{"compound": "Ag2CoFe", "space_group": "P4/mmm, tetragonal", "method": "r²SCAN", "unit cell volume (8 atoms) [Å³]": 116.6, "volume per atom [Å³]": 14.57}
{"compound": "ZrSi2CGe2", "space_group": "P3m1, trigonal", "method": "PET-OMAD-S (machine-learned potential)", "cell volume (6 atoms) [Å³]": 97.44}
{"compound": "SrP3", "space_group": "C2/m, monoclinic", "method": "r²SCAN", "unit-cell volume [Å³]": 718.1, "number of atoms in the cell": 32}
{"compound": "HT-lithium cobaltate", "method": "r²SCAN", "volume of the conventional unit cell (hexagonal axes, 12 atoms) [Å³]": 95.58}
{"compound": "Zn2MgS3", "space_group": "Imm2, orthorhombic", "method": "MACE-MPA-0 (machine-learned potential)", "unit cell volume [Å³]": 254.0, "number of formula units Z": 2, "volume per atom [Å³]": 21.16}
{"compound": "GaCu3", "space_group": "Fm-3m, cubic", "method": "HSE06", "volume of the conventional unit cell (Z = 4) [Å³]": 202.1, "volume per atom [Å³]": 12.63}
{"compound": "GaAc2LaN3", "space_group": "P21, monoclinic", "method": "PBEsol", "volume of the conventional unit cell [Å³]": 544.0, "number of formula units Z": 4}
{"compound": "Na4AuI5", "space_group": "R-3m", "method": "SevenNet-0 (machine-learned potential)", "unit-cell volume (hexagonal axes, Z = 3) [Å³]": 984.0, "volume per atom [Å³]": 32.80}
{"compound": "Ru4Cu3Ag2", "space_group": "Imm2", "method": "r²SCAN", "cell volume V [Å³]": 247.0, "number of formula units Z": 2, "volume per atom [Å³]": 13.72}
{"compound": "strontium iron niobate", "space_group": "C2/m, monoclinic", "method": "r2SCAN+rVV10", "remark": "not the ground state", "cell volume [Å³]": 248.2, "number of atoms in the cell": 20}
{"compound": "Sn3SiO8", "space_group": "C222, orthorhombic", "method": "MACE-MPA-0 (machine-learned potential)", "cell volume [Å³]": 305.7, "number of formula units Z": 2, "volume per atom [Å³]": 12.74}
{"compound": "MoB2O6", "space_group": "C2, monoclinic", "method": "r²SCAN", "conventional cell volume (Z = 2) [Å³]": 225.7}